Calculated properties

When AgHg2GaS4 (I-42m, no. 121) is calculated with r²SCAN + spin-orbit coupling (remark: The undoped crystal's own electrons and holes change the coefficient by 10 μV/K or more up to 10¹⁸ per cm³ at 600 K and up to 10¹⁹ at 900 K, and the second set's often at heavier doping and lower temperature too. Those values, of which some even have their sign reversed, hang on the gap, and on giving electrons and holes the same relaxation time. r2SCAN usually makes a gap too narrow. HSE06 gives these bands a gap of 1.20 eV), the 300 K intrinsic carrier concentration is 3.4e+14 cm^-3, the 600 K intrinsic carrier concentration is 1.8e+17 cm^-3 and the 900 K intrinsic carrier concentration is 1.9e+18 cm^-3. We ran r²SCAN + spin-orbit coupling on MgTa2S4 (Imm2) (remark: The undoped crystal's own electrons and holes change the coefficient by 10 μV/K or more up to 10¹⁸ per cm³ at 300 K, up to 10¹⁹ at 600 K and up to 10²⁰ at 900 K, and the second set's often at heavier doping and lower temperature too. Those values, of which some even have their sign reversed, hang on the gap, and on giving electrons and holes the same relaxation time. r2SCAN usually makes a gap too narrow. HSE06 gives these bands a gap of 0.48 eV) and found that its 300 K intrinsic carrier concentration is 1.5e+17 cm^-3, its 600 K intrinsic carrier concentration is 5.1e+18 cm^-3 and its 900 K intrinsic carrier concentration is 2.3e+19 cm^-3. We ran HSE06 + spin-orbit coupling on ZnIn2Te4 (P-42m, no. 111) and found that its 600 K intrinsic carrier concentration is 1.5e+14 cm^-3 and its 900 K intrinsic carrier concentration is 1.9e+16 cm^-3. When La3Ga4Cl (I4/mcm, no. 140) is calculated with HSE06 + spin-orbit coupling, the 300 K intrinsic carrier concentration is 9.2e+20 cm^-3, the 600 K intrinsic carrier concentration is 9.7e+20 cm^-3 and the 900 K intrinsic carrier concentration is 1e+21 cm^-3.